At the DFT-r2SCAN level, CaTi₄(AsO₄)₆ (R3̄, rhombohedral) shows a 50 K vibrational entropy of 49 J/(mol K), a 100 K vibrational entropy of 168 J/(mol K), a 200 K vibrational entropy of 424 J/(mol K), a 298 K vibrational entropy of 648 J/(mol K), a 600 K vibrational entropy of 1148 J/(mol K) and a 1000 K vibrational entropy of 1564 J/(mol K).
At the DFT-r2SCAN level, CaAlSiO4(OH) (P212121) shows a 50 K vibrational entropy of 2.7 J/(mol K), a 100 K vibrational entropy of 16.2 J/(mol K), a 200 K vibrational entropy of 61.2 J/(mol K), a 298 K vibrational entropy of 107.1 J/(mol K), a 600 K vibrational entropy of 221.4 J/(mol K) and a 1000 K vibrational entropy of 322.2 J/(mol K).
At the DFT-r2SCAN level, BaZn₂P₂ (I4/mmm, tetragonal) shows a 50 K vibrational entropy of 24.5 J/(mol K), a 100 K vibrational entropy of 67.0 J/(mol K), a 200 K vibrational entropy of 133.5 J/(mol K), a 298 K vibrational entropy of 179.0 J/(mol K), a 600 K vibrational entropy of 263.0 J/(mol K) and a 1000 K vibrational entropy of 326.0 J/(mol K).
According to DFT-r2SCAN, CaNbF₆ (P1̄, triclinic) has a 50 K vibrational entropy of 33.6 J/(mol K), a 100 K vibrational entropy of 86.4 J/(mol K), a 200 K vibrational entropy of 176.0 J/(mol K), a 298 K vibrational entropy of 240.8 J/(mol K), a 600 K vibrational entropy of 369.6 J/(mol K) and a 1000 K vibrational entropy of 468.8 J/(mol K).
According to r²SCAN+rVV10, anti-Th3P4-type Nd₄Sb₃ has a 50 K vibrational entropy of 52.5 J/(mol K), a 100 K vibrational entropy of 136.5 J/(mol K), a 200 K vibrational entropy of 245.0 J/(mol K), a 298 K vibrational entropy of 312.9 J/(mol K), a 600 K vibrational entropy of 433.3 J/(mol K) and a 1000 K vibrational entropy of 522.2 J/(mol K).
According to r²SCAN+rVV10, potassium tetrachlorogallate (KGaCl4) (Pnna, orthorhombic) has a 50 K vibrational entropy of 40.8 J/(mol K), a 100 K vibrational entropy of 97.2 J/(mol K), a 200 K vibrational entropy of 177.6 J/(mol K), a 298 K vibrational entropy of 231.6 J/(mol K), a 600 K vibrational entropy of 332.4 J/(mol K) and a 1000 K vibrational entropy of 408.0 J/(mol K).
According to r²SCAN+U, BaVOF4 (Fdd2) has a 50 K vibrational entropy of 19.6 J/(mol K), a 100 K vibrational entropy of 58.8 J/(mol K), a 200 K vibrational entropy of 128.8 J/(mol K), a 298 K vibrational entropy of 183.4 J/(mol K), a 600 K vibrational entropy of 292.6 J/(mol K) and a 1000 K vibrational entropy of 378.7 J/(mol K).
At the DFT-r2SCAN level, Ca₂MgMoO₆ (P2₁/c, monoclinic) shows a 50 K vibrational entropy of 7 J/(mol K), a 100 K vibrational entropy of 37 J/(mol K), a 200 K vibrational entropy of 115 J/(mol K), a 298 K vibrational entropy of 183 J/(mol K), a 600 K vibrational entropy of 333 J/(mol K) and a 1000 K vibrational entropy of 455 J/(mol K).
At the DFT-r2SCAN level, Ca₃GaAs₃ (Pnma, orthorhombic) shows a 50 K vibrational entropy of 23.1 J/(mol K), a 100 K vibrational entropy of 81.2 J/(mol K), a 200 K vibrational entropy of 177.8 J/(mol K), a 298 K vibrational entropy of 242.2 J/(mol K), a 600 K vibrational entropy of 361.2 J/(mol K) and a 1000 K vibrational entropy of 449.4 J/(mol K).
At the DFT-r2SCAN level, Ni4Ir (I4/m) shows a 50 K vibrational entropy of 8.5 J/(mol K), a 100 K vibrational entropy of 40.0 J/(mol K), a 200 K vibrational entropy of 102.5 J/(mol K), a 298 K vibrational entropy of 147.0 J/(mol K), a 600 K vibrational entropy of 231.0 J/(mol K) and a 1000 K vibrational entropy of 294.0 J/(mol K).
According to DFT-r2SCAN, CuCrHfS₄ (Imma, orthorhombic) has a 50 K vibrational entropy of 18.9 J/(mol K), a 100 K vibrational entropy of 59.5 J/(mol K), a 200 K vibrational entropy of 138.6 J/(mol K), a 298 K vibrational entropy of 197.4 J/(mol K), a 600 K vibrational entropy of 312.9 J/(mol K) and a 1000 K vibrational entropy of 400.4 J/(mol K).
According to DFT-r2SCAN, stannite copper magnesium tin selenide (Cu2MgSnSe4) has a 50 K vibrational entropy of 45.6 J/(mol K), a 100 K vibrational entropy of 117.6 J/(mol K), a 200 K vibrational entropy of 228.0 J/(mol K), a 298 K vibrational entropy of 301.6 J/(mol K), a 600 K vibrational entropy of 436.8 J/(mol K) and a 1000 K vibrational entropy of 538.4 J/(mol K).
According to DFT-r2SCAN, Sm₃WO₆(BO₃) (P6₃, hexagonal) has a 50 K vibrational entropy of 21 J/(mol K), a 100 K vibrational entropy of 74 J/(mol K), a 200 K vibrational entropy of 182 J/(mol K), a 298 K vibrational entropy of 274 J/(mol K), a 600 K vibrational entropy of 475 J/(mol K) and a 1000 K vibrational entropy of 641 J/(mol K).
At the DFT-r2SCAN level, YZn₅ (P6/mmm, hexagonal) shows a 50 K vibrational entropy of 25.2 J/(mol K), a 100 K vibrational entropy of 81.0 J/(mol K), a 200 K vibrational entropy of 166.8 J/(mol K), a 298 K vibrational entropy of 223.2 J/(mol K), a 600 K vibrational entropy of 325.2 J/(mol K) and a 1000 K vibrational entropy of 400.8 J/(mol K).
According to DFT-r2SCAN, 4H-aluminium nitride (AlN) has a 50 K vibrational entropy of 0.2 J/(mol K), a 100 K vibrational entropy of 2.0 J/(mol K), a 200 K vibrational entropy of 10.0 J/(mol K), a 298 K vibrational entropy of 19.6 J/(mol K), a 600 K vibrational entropy of 45.6 J/(mol K) and a 1000 K vibrational entropy of 68.8 J/(mol K). Experiment gives AlN (wurtzite, P63mc) a standard entropy of 20 J/(mol K) (298 K).
At the r²SCAN+rVV10 level, Cs2Ag2ThSe4 (C2/m) shows a 50 K vibrational entropy of 83.7 J/(mol K), a 100 K vibrational entropy of 193.5 J/(mol K), a 200 K vibrational entropy of 333.0 J/(mol K), a 298 K vibrational entropy of 419.4 J/(mol K), a 600 K vibrational entropy of 575.1 J/(mol K) and a 1000 K vibrational entropy of 689.4 J/(mol K).
According to r²SCAN+rVV10, NaBa₃TaS₆ (R3̄c, rhombohedral) has a 50 K vibrational entropy of 47 J/(mol K), a 100 K vibrational entropy of 138 J/(mol K), a 200 K vibrational entropy of 283 J/(mol K), a 298 K vibrational entropy of 382 J/(mol K), a 600 K vibrational entropy of 568 J/(mol K) and a 1000 K vibrational entropy of 706 J/(mol K).
According to DFT-r2SCAN, ordered In₀.₇₅Al₁.₂₅O₃ (Ia3̄d, cubic) has a 50 K vibrational entropy of 3.5 J/(mol K), a 100 K vibrational entropy of 16.0 J/(mol K), a 200 K vibrational entropy of 48.5 J/(mol K), a 298 K vibrational entropy of 79.0 J/(mol K), a 600 K vibrational entropy of 150.0 J/(mol K) and a 1000 K vibrational entropy of 209.5 J/(mol K).
At the DFT-r2SCAN level, morinite (NaCa₂Al₂(PO₄)₂(OH)F₄·2H₂O) shows a 50 K vibrational entropy of 16 J/(mol K), a 100 K vibrational entropy of 76 J/(mol K), a 200 K vibrational entropy of 235 J/(mol K), a 298 K vibrational entropy of 378 J/(mol K), a 600 K vibrational entropy of 713 J/(mol K) and a 1000 K vibrational entropy of 1007 J/(mol K).
At the DFT-r2SCAN level, Mn₅Fe (Cmmm, orthorhombic) shows a 50 K vibrational entropy of 10.8 J/(mol K), a 100 K vibrational entropy of 49.2 J/(mol K), a 200 K vibrational entropy of 124.8 J/(mol K), a 298 K vibrational entropy of 178.2 J/(mol K), a 600 K vibrational entropy of 279.0 J/(mol K) and a 1000 K vibrational entropy of 354.6 J/(mol K).
According to DFT-r2SCAN, lithium copper fluorosulfate (LiCu(SO4)F) (C2/c, monoclinic) has a 50 K vibrational entropy of 11.2 J/(mol K), a 100 K vibrational entropy of 41.6 J/(mol K), a 200 K vibrational entropy of 102.4 J/(mol K), a 298 K vibrational entropy of 152.8 J/(mol K), a 600 K vibrational entropy of 264.8 J/(mol K) and a 1000 K vibrational entropy of 358.4 J/(mol K).
At the DFT-r2SCAN level, ErAgPb (P6̄2m, hexagonal) shows a 50 K vibrational entropy of 30.3 J/(mol K), a 100 K vibrational entropy of 69.0 J/(mol K), a 200 K vibrational entropy of 117.0 J/(mol K), a 298 K vibrational entropy of 146.1 J/(mol K), a 600 K vibrational entropy of 198.0 J/(mol K) and a 1000 K vibrational entropy of 236.1 J/(mol K).
According to DFT-r2SCAN, ZnAlPS (R3m, rhombohedral) has a 50 K vibrational entropy of 7.6 J/(mol K), a 100 K vibrational entropy of 27.6 J/(mol K), a 200 K vibrational entropy of 67.6 J/(mol K), a 298 K vibrational entropy of 99.6 J/(mol K), a 600 K vibrational entropy of 163.6 J/(mol K) and a 1000 K vibrational entropy of 213.6 J/(mol K).
At the DFT-r2SCAN level, Ti₃NbN₄ (Pm3̄m, cubic) shows a 50 K vibrational entropy of 4.0 J/(mol K), a 100 K vibrational entropy of 28.8 J/(mol K), a 200 K vibrational entropy of 88.8 J/(mol K), a 298 K vibrational entropy of 143.2 J/(mol K), a 600 K vibrational entropy of 262.4 J/(mol K) and a 1000 K vibrational entropy of 360.0 J/(mol K).